Sb2XeF14 in P-1 | r²SCAN+rVV10 shifted to the HSE06 gap | refractive index at 589 nm (at 31° from b): 1.46 | refractive index at 589 nm (at 53° from a): 1.59 | refractive index at 589 nm (at 25° from c): 1.64
CaV2O6 (calcium vanadium oxide) in P-31m | HSE06 | theoretical smallest direct gap: 3.236 eV
LaIn(PO4)2 in P-3 | r2SCAN (remark: has imaginary modes) | electronic permittivity: 3.15 | refractive index: 1.77 | birefringence: 0.021 | reflectance below the gap: 0.078 | electronic polarisability: 15.6 Å³ per formula unit | highest polar longitudinal frequency: 1152 cm-1
GeB39P40 in P-4 | r²SCAN+rVV10 | formation energy: -0.46 eV/atom